r2SCAN+rVV10 predicts that Mg8InBi6 [R-3] has an energy above hull of 30 meV/atom, a cohesive energy of 2.41 eV/atom, a states at Fermi level of 0.28 per eV per atom, an unenhanced Sommerfeld coefficient of 9.8 mJ/(mol K²), a density of 6.13 g/cm³ and a formation energy with spin-orbit coupling of -0.235 eV/atom. DFT (r2SCAN) gives tetragonal YFe₈Al₄ [I4/mmm, No. 139] an energy above hull of 80 meV/atom, a cohesive energy of 4.47 eV/atom, a states at Fermi level of 0.60 per eV per atom, an unenhanced Sommerfeld coefficient of 18.3 mJ/(mol K²) and a density of 5.87 g/cm³. r2SCAN+U+rVV10 predicts that monoclinic TlCu₃Br₈ [Pm, No. 6] has an energy above hull of 69 meV/atom, a states at Fermi level of 0.35 per eV per atom, an unenhanced Sommerfeld coefficient of 10.0 mJ/(mol K²), a density of 5.31 g/cm³ and a formation energy with spin-orbit coupling of -0.442 eV/atom. DFT (r2SCAN) gives La6Rh3Au [P21/m] an energy above hull of 10 meV/atom, a cohesive energy of 5.04 eV/atom, a states at Fermi level of 0.57 per eV per atom, an unenhanced Sommerfeld coefficient of 13.4 mJ/(mol K²), a density of 7.49 g/cm³ and a formation energy with spin-orbit coupling of -0.707 eV/atom.